Simulation summary

With r2SCAN+rVV10, we obtain for TlAgHg2Cl8 [P-1] a formation energy relative to the convex hull of 24 meV per atom, a cohesive energy of the solid of 2.28 eV atom⁻¹, a theoretical density of 5.25 g/cc and a formation energy with SOC of -0.813 eV atom⁻¹.

With r2SCAN, we obtain for CsLi3Cl4 [Cmcm] a formation energy relative to the convex hull of 18 meV per atom, a cohesive energy of the solid of 3.43 eV atom⁻¹ and a theoretical density of 2.66 g/cc.

With r2SCAN, we obtain for sodium lanthanum scandium selenide (Na₄LaSc₃Se₈) [R3̄m] a formation energy relative to the convex hull of 31 meV per atom, a cohesive energy of the solid of 4.39 eV atom⁻¹ and a theoretical density of 4.23 g/cc.

With r2SCAN, we obtain for GdCl2F [C2/c] a formation energy relative to the convex hull of 0.0 meV per atom, a cohesive energy of the solid of 5.08 eV atom⁻¹ and a theoretical density of 4.82 g/cc.